DFT results

DFT-r2SCAN run on Ti₆Nb₃FeRu₂ (space group No. 65) (remark: doubtful: it includes the strain energy of another functional's geometry) finished: heat of formation = -0.3 eV per atom
DFT-r2SCAN run on Zr₈C₄O (space group No. 115) finished: ρλ along the worst axis = 22.7 ×10⁻¹⁶ Ω m²
PET-OMAD-S+D3(BJ) (machine-learned potential) run on Mg₂SCl₂ (space group No. 164) finished: atomic volume = 19 A^3/atom
DFT-HSE06 run on ZnGe₂Br₆ (space group No. 15) finished: calculated minimum direct band gap = 2.95 eV, calculated band gap in the presence of spin-orbit coupling = 2.92 eV
r2SCAN+rVV10 run on cubic Cu₃VS₄ (100) on orthorhombic Rb₂PtS₂ (001) finished: minimum distance across the interface d_min = 2.24 angstrom
DFT-r2SCAN run on TiVMn₂ (space group No. 123) finished: V quadrupolar coupling constant CQ (absolute value) = 0.673 MHz, highest-frequency V NQR line = 0.144 MHz, electric field gradient (EFG) Vzz at manganese nuclei = 0.32 ×10²¹ V/m², ηQ(Mn) = 0.77, Mn quadrupolar coupling constant CQ (absolute value) = 2.55 MHz, highest-frequency Mn NQR line = 0.702 MHz
r2SCAN+U run on Na₂CeCo₃F₁₂ (space group No. 166) finished: magnetic polarization J = 0.12 T
r2SCAN+rVV10 run on GaSe (0001) [P6₃/mmc] on β-Ag₂MoO₄ (111) finished: work of separation W_sep = 0.461 J m⁻², minimum distance across the interface d_min = 2.51 angstrom, interface dipole = -1.65 eV
DFT-r2SCAN run on Zr₆Ru₅Al₇ (space group No. 193) finished: mean Bader atomic volume of zirconium = 15.0 Å^3, mean Bader atomic volume of ruthenium = 28.9 Å^3, mean Bader atomic volume of aluminum = 9.5 Å^3
DFT-r2SCAN run on Ti₃SbN (space group No. 63) finished: plasma energy = 2.46 eV, root-mean-square Fermi velocity = 2.01 ×10⁵ m/s, product of resistivity and mean free path = 18.3 ×10⁻¹⁶ Ω m², minimum plasma frequency = 1.74 eV, Drude plasma energy (maximum over directions) = 2.82 eV, figure of merit ρλ along the optimal transport axis = 14.6 ×10⁻¹⁶ Ω m²
HSE06 with spin–orbit coupling run on NiPt₂Se₆ (space group No. 12) finished: conductivity-to-relaxation-time ratio (undoped, most conductive direction, 300 K) = 0.55 ×10¹⁸ per Ω m s, conductivity-to-relaxation-time ratio (undoped, most conductive direction, 600 K) = 4.2 ×10¹⁸ per Ω m s, conductivity-to-relaxation-time ratio (undoped, most conductive direction, 900 K) = 9.6 ×10¹⁸ per Ω m s, σ2/τ (undoped, 300 K) = 0.32 ×10¹⁸ per Ω m s, σ2/τ (undoped, 600 K) = 3.3 ×10¹⁸ per Ω m s, σ2/τ (undoped, 900 K) = 8.8 ×10¹⁸ per Ω m s
PBE0 run on InGaZnO₄ (space group No. 10), Zn on the Ga site (Zn_Ga), ordered arrangement of the alloy atoms finished: transition level ε(+1/0) measured from the VBM = 0.43 eV, transition level ε(0/-1) measured from the VBM = 1.00 eV
DFT-HSE06 run on breyite (CaSiO₃), (011) face, O termination above CaO₂, from the bulk band edges finished: surface ionization energy = 8.0 eV
DFT-r2SCAN run on Sc₄CoNi₂ (space group No. 139) finished: heat of formation = -0.3 eV per atom
r2SCAN+rVV10 run on Cmcm DyCl3(001) on P63mc GaN(10-10) finished: work of separation W_sep = 0.48 J m⁻², minimum distance across the interface d_min = 2.34 angstrom, interface dipole = 1.72 eV
DFT-r2SCAN run on TaCoNi₂ (space group No. 123) finished: D(EF) with spin-orbit interaction = 0.15 per eV per atom, spin-orbit-corrected cohesive energy E_coh = 5.56 eV per atom
DFT-r2SCAN run on Sr6TiRu2O12 (space group C2/m) finished: electric field gradient (EFG) Vzz at titanium nuclei = 0.81 ×10²¹ V/m², ηQ(Ti) = 0.59, Ti quadrupolar coupling constant CQ (absolute value) = 4.84 MHz, highest-frequency Ti NQR line = 0.999 MHz, electric field gradient (EFG) Vzz at ruthenium nuclei = 11.9 ×10²¹ V/m², ηQ(Ru) = 0.27
r2SCAN+rVV10 run on K₂SnBr₆ (space group No. 128) finished: mean atoms-in-molecules (AIM) charge on K = 0.88 e, mean atoms-in-molecules (AIM) charge on Sn = 1.79 e, mean atoms-in-molecules (AIM) charge on Br = -0.59 e
DFT-r2SCAN run on LaPd3Sn2 (space group C2/m) finished: number of 5s electrons per tin atom in filled states = 1.4, tin 5s band centre (filled states only, Fermi level at zero) = -7.73 eV, number of 5p electrons per tin atom in filled states = 2.7, tin 5p band centre (filled states only, Fermi level at zero) = -2.94 eV
DFT-PBEsol run on Al₅PSbAs₃ (space group No. 8) finished: atomic volume = 24 A^3/atom
DFT-r2SCAN run on Tl3Mn2VSe6 (space group C2/m) finished: density of electronic states at εF = 0.37 per eV per atom
DFT-HSE06 run on amorphous Y2O3, Cl on O's site (remark: this method failed its lab check; a learned potential made the glass; the carrier often lies away from the defect) finished: SD of the (+1/0) level above EV over sites = 0.40 eV, SD of the (0/-1) level above EV over sites = 0.24 eV, SD of the (+1/-1) level above EV over sites = 0.30 eV
SCAN run on SrNiRuGe₂ (space group No. 119), -0.8% biaxial strain parallel to (100) finished: calculated band gap = 0.0 eV
r2SCAN+rVV10 run on InGa₂As₃ (space group No. 9) finished: formation energy relative to the convex hull = 11 meV per atom, cohesive energy = 3.38 eV per atom, density = 5.47 g/cm^3
r2SCAN+rVV10 run on Cs₂CdCl₂F₂ (space group No. 139) finished: formation energy relative to the convex hull = 13 meV per atom, cohesive energy = 3.46 eV per atom, density = 4.50 g/cm^3
DFT-r2SCAN run on CuCd(AsO₄)(OH) (space group No. 62) finished: conduction-band effective mass along c = 5.6 m0, electron mass parallel to the b-axis = 7.5 m0, electron effective mass me* along the a direction = 11 m0
DFT-r2SCAN run on CaYNi₄ (space group No. 216) finished: R(450 nm) = 54 %, R(550 nm) = 53 %, R(633 nm) = 60 %, R(650 nm) = 62 %
r2SCAN+rVV10 with HSE06 band edges run on cubic ZrO₂ (110)/orthorhombic Si₂CN₄ (100) heterojunction finished: VBM of ZrO₂ relative to Si₂CN₄ = -1.09 eV, CBM of ZrO₂ relative to Si₂CN₄ = -1.86 eV
r2SCAN with HSE06 band edges run on Zn2SnSiP4 (space group I-4), P vacancy finished: PL band width W(300 K) for electron capture by the +1 state = 0.25 eV
HSE12s run on PbSn₄O₉ (space group No. 5) (remark: without LO-TO splitting) finished: ω_max(Γ) = 873 cm⁻¹
r2SCAN+U run on CrAsO₄ (space group No. 63) finished: elastic stiffness C11 = 314 GPa, elastic stiffness C12 = 99.3 GPa, elastic stiffness C13 = 73.9 GPa, elastic stiffness C22 = 152 GPa, elastic stiffness C23 = 65.8 GPa, elastic stiffness C33 = 160 GPa
optPBE-vdW run on ThNF (space group No. 166), +2.25% biaxial strain parallel to (0001) finished: lowest optical phonon frequency at Γ (imaginary shown as negative) = 93.22 cm⁻¹